First-principles data

| crystal | symmetry | functional | remark | result |
|---|---|---|---|---|
| ScNiRuIn | F-43m | r2SCAN meta-GGA | - | stiffness matrix element C11 219 GPa; stiffness matrix element C12 118 GPa; stiffness matrix element C44 83.7 GPa |
| YVSe2S2 | P-1 | r2SCAN+rVV10 | - | stiffness matrix element C45 1.1 GPa; stiffness matrix element C46 -2.4 GPa; stiffness matrix element C56 0.5 GPa |
| AgV3O8 | C2/m | r2SCAN meta-GGA | elastically unstable | stiffness matrix element C46 26.0 GPa |
| C6H4N2O4 | P2_1/c | r2SCAN+rVV10 | - | stiffness matrix element C11 25.4 GPa; stiffness matrix element C12 15.5 GPa; stiffness matrix element C13 14.3 GPa; stiffness matrix element C22 21.8 GPa; stiffness matrix element C23 12.6 GPa; stiffness matrix element C33 17.2 GPa |
| LiTiO2 | P-1 | r2SCAN+U | - | stiffness matrix element C24 31.0 GPa; stiffness matrix element C25 -2.3 GPa; stiffness matrix element C26 -3.6 GPa; stiffness matrix element C34 -5.8 GPa; stiffness matrix element C35 -9.7 GPa; stiffness matrix element C36 5.4 GPa |
| ZrWB2 | Amm2 | r2SCAN meta-GGA | - | stiffness matrix element C11 520 GPa; stiffness matrix element C12 154 GPa; stiffness matrix element C13 147 GPa; stiffness matrix element C22 478 GPa; stiffness matrix element C23 164 GPa; stiffness matrix element C33 370 GPa |
| CdCr2S4 thiospinel | - | r2SCAN meta-GGA | - | stiffness matrix element C11 119 GPa; stiffness matrix element C12 74.4 GPa; stiffness matrix element C44 46.0 GPa |
| Ba2Pd6ZnAs | C2/m | r2SCAN meta-GGA | - | stiffness matrix element C44 25.9 GPa; stiffness matrix element C55 22.0 GPa; stiffness matrix element C66 36.4 GPa; stiffness matrix element C15 -1.7 GPa; stiffness matrix element C25 -17.5 GPa; stiffness matrix element C35 -2.7 GPa |
| YSc3Cu4 | P4/mmm | r2SCAN meta-GGA | - | stiffness matrix element C11 144 GPa; stiffness matrix element C12 55.9 GPa; stiffness matrix element C13 66.8 GPa; stiffness matrix element C33 135 GPa; stiffness matrix element C44 39.5 GPa; stiffness matrix element C66 35.0 GPa |
| Y3Mg2AgAu3 | Amm2 | r2SCAN meta-GGA | - | stiffness matrix element C44 27.9 GPa; stiffness matrix element C55 35.0 GPa; stiffness matrix element C66 34.6 GPa |
| Sc2OCl2 | C2/m | r2SCAN+rVV10 | - | stiffness matrix element C44 40.9 GPa; stiffness matrix element C55 9.4 GPa; stiffness matrix element C66 9.8 GPa; stiffness matrix element C15 0.4 GPa; stiffness matrix element C25 -3.3 GPa; stiffness matrix element C35 -7.7 GPa |
| LaPO4 | P6_222 | r2SCAN meta-GGA | - | stiffness matrix element C11 156 GPa; stiffness matrix element C12 58.9 GPa; stiffness matrix element C13 59.6 GPa; stiffness matrix element C33 225 GPa; stiffness matrix element C44 35.4 GPa |
| V2NiGa | P4/mmm | r2SCAN meta-GGA | - | stiffness matrix element C11 177 GPa; stiffness matrix element C12 178 GPa; stiffness matrix element C13 112 GPa; stiffness matrix element C33 254 GPa; stiffness matrix element C44 113 GPa; stiffness matrix element C66 103 GPa |
| SrMgAu2Al2 | P-3m1 | r2SCAN meta-GGA | - | stiffness matrix element C11 154 GPa; stiffness matrix element C12 62.5 GPa; stiffness matrix element C13 29.6 GPa; stiffness matrix element C33 99.6 GPa; stiffness matrix element C44 26.8 GPa; stiffness matrix element C14 0.9 GPa |
| MgGeP2 | P-4m2 | r2SCAN meta-GGA | - | stiffness matrix element C11 136 GPa; stiffness matrix element C12 19.7 GPa; stiffness matrix element C13 51.6 GPa; stiffness matrix element C33 128 GPa; stiffness matrix element C44 39.7 GPa; stiffness matrix element C66 15.1 GPa |
| Na3Mg2US6 | C2/m | r2SCAN meta-GGA | - | stiffness matrix element C11 99.8 GPa; stiffness matrix element C12 34.9 GPa; stiffness matrix element C13 27.1 GPa; stiffness matrix element C22 99.8 GPa; stiffness matrix element C23 27.4 GPa; stiffness matrix element C33 81.5 GPa |
| AuN2Te | P-1 | r2SCAN+rVV10 | - | stiffness matrix element C11 50.2 GPa; stiffness matrix element C12 7.4 GPa; stiffness matrix element C13 5.9 GPa; stiffness matrix element C22 15.0 GPa; stiffness matrix element C23 7.0 GPa; stiffness matrix element C33 10.0 GPa |
| La8IrPd2 | C2/m | r2SCAN meta-GGA | - | stiffness matrix element C11 47.1 GPa; stiffness matrix element C12 17.2 GPa; stiffness matrix element C13 18.4 GPa; stiffness matrix element C22 68.2 GPa; stiffness matrix element C23 26.7 GPa; stiffness matrix element C33 41.0 GPa |
| Sr5Bi2Sb2 | Cmce | r2SCAN+rVV10 | - | stiffness matrix element C11 66.8 GPa; stiffness matrix element C12 15.8 GPa; stiffness matrix element C13 15.7 GPa; stiffness matrix element C22 67.6 GPa; stiffness matrix element C23 22.8 GPa; stiffness matrix element C33 66.8 GPa |
| MnPdTeO6 | P-31c | r2SCAN+U | - | stiffness matrix element C11 291 GPa; stiffness matrix element C12 125 GPa; stiffness matrix element C13 76.1 GPa; stiffness matrix element C33 139 GPa; stiffness matrix element C44 49.9 GPa; stiffness matrix element C15 -6.8 GPa |
| NiRhSe6 | P-1 | r2SCAN meta-GGA | - | stiffness matrix element C24 -0.4 GPa; stiffness matrix element C25 -4.6 GPa; stiffness matrix element C26 -9.2 GPa; stiffness matrix element C34 -10.6 GPa; stiffness matrix element C35 -17.8 GPa; stiffness matrix element C36 -1.9 GPa |
| Eu3In2P4 | Pnnm | r2SCAN+rVV10 | - | stiffness matrix element C11 67.7 GPa; stiffness matrix element C12 29.3 GPa; stiffness matrix element C13 34.2 GPa; stiffness matrix element C22 107 GPa; stiffness matrix element C23 44.1 GPa; stiffness matrix element C33 113 GPa |
| YCu2F6 | C2/m | r2SCAN meta-GGA | - | stiffness matrix element C46 6.4 GPa |
| YMgScS4 | Imma | r2SCAN meta-GGA | - | stiffness matrix element C11 110 GPa; stiffness matrix element C12 40.4 GPa; stiffness matrix element C13 55.4 GPa; stiffness matrix element C22 115 GPa; stiffness matrix element C23 59.2 GPa; stiffness matrix element C33 97.3 GPa |